DFT results

LiY2AuO2Te2 (space group #115), uniaxially strained by +0.8% along [100] by OFR2 (remark: doubtful: the cell isn't fully relaxed) → energy difference ΔE with respect to the unstrained lattice 0.372 meV atom⁻¹, applied uniaxial stress (σ > 0 for tension) 0.930 GPa
MgSn2O3 (space group #59), point defect V_O^{0} (2-fold site), vs. pure elements, 24 atoms/cell by rVV10 → energy of formation 4.97 eV
LaRu4P4 (space group P4/mmm) by r2SCAN → unscreened free-carrier plasma energy ħω_p 2.88 eV, smallest principal Drude plasma energy ħω_p 2.49 eV, ħω of the lowest plasmon 17.49 eV, total solar absorptance of an opaque surface 50 %, daylight transmittance of a 10 nm film 26 %, width of the hyperbolic frequency range 0.00 eV
RbVO2 (space group #46) by r2SCAN+U → total magnetic moment per atom 0.00 Bohr magnetons per atom
NbPt8Ga2 (space group #12) by r2SCAN → resistivity × MFP, worst axis 21.3 ×10⁻¹⁶ Ω m²
GaPS3Se (space group #1) by r2SCAN+D3(BJ) → mean clamped-ion dielectric constant 5.465, direction-averaged n(0) 2.338
BeCdSn2P4 (space group #82) by r2SCAN → ion-clamped dielectric constant 10.3, ionic contribution to the dielectric constant 2.38, optical index n 3.22, birefringence δ 0.009, electronic zero-frequency reflectivity R(0) 0.276, electronic polarizability αe 32.6 Å³ per formula unit
OsBr6Cl2 (space group #14) by r2SCAN+rVV10 shifted to the HSE06 gap → theoretical excess of the optical onset over the energy gap 0.17 eV, E_onset (direct absorption, α = 10/μm) 1.49 eV, optical absorption coefficient for vertical transitions at a wavelength of 589 nm 7.1 per μm, ideal solar cell efficiency for a 0.5 μm thick absorber with direct absorption only 28.7 %
Cu6ZnO8 (space group #225), (110) facet by r2SCAN → electron work function 5.61 eV
Ba3MgLa3Se8 (space group #166), point defect V_Se^{0} (5-fold site), vs. pure elements, 30 atoms/cell by PBEsol → energy of formation 4.22 eV
Hf2AgZn6 (space group P6/mmm) by r2SCAN → hafnium 5d density of states at the Fermi energy per eV per hafnium atom 1.31, silver 4d density of states at the Fermi energy per eV per silver atom 0.036, zinc 3d density of states at the Fermi energy per eV per zinc atom 0.016
CuAu-I-type Ga2SbAs, 300 K by r2SCAN+rVV10 → κL 27 W/m·K, kL (no isotope scattering) 28 W/m·K, lattice thermal conductivity including grain-boundary scattering (100 nm grains) 11 W/m·K, thermal diffusivity due to phonons 18 mm²/s, isochoric heat capacity Cv 1.54 MJ/(m³ K), heat-capacity-weighted mean anharmonic linewidth relative to frequency (%) 0.58
GdAg2Si2 (space group I4/mmm) by r2SCAN → absorption cross section per unit volume of a small sphere in water from 400 to 700 nm 16 μm²/μm³, absorption cross section per unit volume of a small sphere in water from 700 to 1350 nm 7.1 μm²/μm³
Mg5HfPt6 (space group #65) by r2SCAN → intraband plasma frequency 5.39 eV, Fermi-surface rms average of vF 8.92 ×10⁵ m/s, product of resistivity and mean free path 15.9 ×10⁻¹⁶ Ω m², ωp,min 3.74 eV, largest principal plasma frequency 7.29 eV, resistivity × MFP along the best axis 8.85 ×10⁻¹⁶ Ω m²
GaN(000-1)/Yb interface by r2SCAN with HSE06 band edges (remark: this method failed its lab check) → Schottky barrier Φn 0.62 eV, Schottky barrier Φp 2.53 eV
trigonal CaMg2N2(0001) grown on tetragonal Ca4As2O(001) by r2SCAN+rVV10 with HSE06 band edges → valence band step from the substrate to the film -0.675 eV, conduction band step from the substrate to the film 0.772 eV